crystal & space group & system & functional & remark & result \\
\hline
P5 Sr1 & #62 & - & DFT (r2SCAN) & - & PDOS(E$_F$) of strontium 4d orbitals per eV per atom of Sr 0.042; PDOS(E$_F$) of phosphorus 3p orbitals per eV per atom of P 0.062 \\
Al1 Au6 Pd12 & #148 & - & DFT (r2SCAN) & - & principal EFG component V$_{zz}$ at the Al site -0.11 ×10²¹ V/m²; quadrupole asymmetry parameter for aluminum 0.00; Al NQCC (absolute value) 0.378 MHz; highest Al NQR frequency 0.113 MHz \\
Ga2(SeO4)3 & R-3 & - & DFT (r2SCAN) & - & elastic tensor component C$_{11}$ 105 GPa; elastic tensor component C$_{12}$ 27.6 GPa; elastic tensor component C$_{13}$ 41.6 GPa; elastic tensor component C$_{33}$ 90.6 GPa; elastic tensor component C$_{44}$ 35.2 GPa; elastic tensor component C$_{14}$ -2.7 GPa \\
Cd1 Na2 Sn1 & #194 & mobile electrons & r²SCAN+SOC & The undoped crystal's own electrons and holes change the coefficient by 10 μV/K or more up to 10²⁰ per cm³ at 300 K, up to 10²⁰ at 600 K and up to 10²⁰ at 900 K, and the second set's often at heavier doping and lower temperature too. Those values, of which some even have their sign reversed, hang on the overlap, and on giving electrons and holes the same relaxation time. r2SCAN can close a real gap & 600 K Seebeck coefficient when doped to 1e+18 carriers per cubic centimeter 2 μV K⁻¹; 600 K Seebeck coefficient when doped to 1e+19 carriers per cubic centimeter 0 μV K⁻¹; 600 K Seebeck coefficient when doped to 1e+20 carriers per cubic centimeter -17 μV K⁻¹; 600 K Seebeck coefficient when doped to 1e+21 carriers per cubic centimeter -63 μV K⁻¹ \\
Ge3 La5 Se1 & #193 & - & DFT (r2SCAN) & - & formation energy from the elements -1.18 eV/atom \\
α-La$_2$WO$_6$ & - & interstitial W (W$_{\mathrm{i}}$) & r²SCAN with HSE06 band edges & - & number of unpaired electrons in the +6 charge state 0.00; number of unpaired electrons in the +5 charge state 1; number of unpaired electrons in the +4 charge state 0.00; number of unpaired electrons in the +3 charge state 1; number of unpaired electrons in the +2 charge state 2; number of unpaired electrons in the +1 charge state 1 \\
Lu1 Ni1 Si1 & #62 & (2 0 1) slab, spin polarization neglected & DFT (r2SCAN) & - & γ$_{surf}$ 1.73 J/m² \\
Bi1 Fe2 O9 Sr3 & #164 & - & r²SCAN+U & - & net magnetic moment μ 0.00 μB/atom \\
TiTa2Au & P4mm & - & DFT (r2SCAN) & - & number of 3d electrons per titanium atom in filled states 2.9; normalized first moment of the occupied Ti 3d projected density of states about E$_F$ -1.46 eV; number of 5d electrons per tantalum atom in filled states 4.1; normalized first moment of the occupied Ta 5d projected density of states about E$_F$ -1.93 eV; number of 5d electrons per gold atom in filled states 9.5; normalized first moment of the occupied Au 5d projected density of states about E$_F$ -5.49 eV \\
Ge3 Si1 Ti2 & #20 & (1 3 0) slab, terminated by Ge3 Si1 Ti2 over Ge3 Si1 Ti2 & DFT (r2SCAN) & - & outward displacement of the outermost Ge atoms relative to the slab centre 0.01 angstrom; outward displacement of the outermost Ti atoms relative to the slab centre -0.15 angstrom; outward displacement of the outermost Si atoms relative to the slab centre -0.16 angstrom \\
hexagonal silicon nitride (10-10)/tungsten carbide (10-11) interface & - & - & r²SCAN+rVV10 & this method missed its lab check & total (electronic + ionic) out-of-plane dielectric constant of the film 7.76 \\
Ge3 N1 Zr5 & #193 & B-for-N substitution (B$_{\mathrm{N}}$), substituted fraction x = 1/4 & hybrid DFT (HSE06) & - & substitution energy E$_{sub}$ 2.63 eV \\
Pt9InSn2 & P4/mmm & - & DFT (r2SCAN) & - & principal EFG component V$_{zz}$ at the In site 0.41 ×10²¹ V/m²; quadrupole asymmetry parameter for indium 0.00; In NQCC (absolute value) 7.67 MHz; highest In NQR frequency 1.28 MHz; principal EFG component V$_{zz}$ at the Sn site -0.14 ×10²¹ V/m²; quadrupole asymmetry parameter for tin 0.00 \\
La3AsO3 & C2/m & at 600 K & DFT (r2SCAN) & - & upper cut-off frequency enclosing 50% of the integrated spectral thermal conductivity κ(ω) 54 1/cm; upper cut-off frequency enclosing 90% of the integrated spectral thermal conductivity κ(ω) 155 1/cm \\
Li1 Rh1 Sn1 Zr1 & #216 & - & DFT (LDA) & - & lowest ω$_{opt}$(Γ) (< 0 if imaginary) 174.7 1/cm \\
Fe1 Ge1 H2 Pu1 & #63 & - & DFT (r2SCAN) & - & magnitude of the Pu spin magnetic moment with spin-orbit coupling 3.99 μB; magnitude of the Fe spin magnetic moment with spin-orbit coupling 2.42 μB \\
cubic scandium oxide & #206 & F-Mg pair (F$_{\mathrm{O}}$–Mg$_{\mathrm{Sc}}$) & DFT (r2SCAN) & - & (+1/0) donor level above the valence band -0.13 eV \\
Bi4Te5Se & C2/m & - & HSE06+SOC & - & Seebeck coefficient at zero doping and T = 300 K -22 μV K⁻¹; Seebeck coefficient at zero doping and T = 600 K -31 μV K⁻¹; Seebeck coefficient at zero doping and T = 900 K -44 μV K⁻¹ \\
gallium phosphide (111)A/yttrium oxyfluoride (0001) heterojunction, lattice match 2 & - & - & r²SCAN+rVV10 with HSE06 band edges & - & ΔE$_v$ (GaP relative to YOF) 3.47 eV; ΔE$_c$ (GaP relative to YOF) -0.981 eV \\
La10 S19 & #86 & - & hybrid DFT (HSE06) & - & calculated VBM–CBM gap 1.39 eV \\
Au1 In1 Y1 & #189 & - & DFT (r2SCAN) & - & ω$_p$ 3.37 eV; √⟨v_F²⟩ 5.59 ×10⁵ m/s; ρλ 25.5 ×10⁻¹⁶ Ω m²; ω$_p$,min 1.73 eV; maximum Drude plasma frequency 5.29 eV; ρ$_{0λ}$ along the best axis 10.9 ×10⁻¹⁶ Ω m² \\
CeZnGa & P63/mmc & - & DFT (r2SCAN) & - & principal EFG component V$_{zz}$ at the Zn site 8.33 ×10²¹ V/m²; quadrupole asymmetry parameter for zinc 0.03; Zn NQCC (absolute value) 24.6 MHz; highest Zn NQR frequency 7.37 MHz; principal EFG component V$_{zz}$ at the Ga site 2.57 ×10²¹ V/m²; quadrupole asymmetry parameter for gallium 0.05 \\
Cs2 Cu1 Nb1 Se4 & #70 & calculated at 300 K & r²SCAN+rVV10 & - & median v$_g$ (heat carriers, lowest-κ direction) 0.92 km s⁻¹; median relaxation time of heat-carrying phonons along the lowest-κ direction 9.5 ps \\
K2 Pb1 S4 Zr1 & #10 & - & r²SCAN+rVV10 & - & electron m* (∥ b) 0.33 m₀; effective mass m$_n$* for electrons 2° away from [101] 1.3 m₀; effective mass m$_n$* for electrons 4° away from [10−1] 12 m₀ \\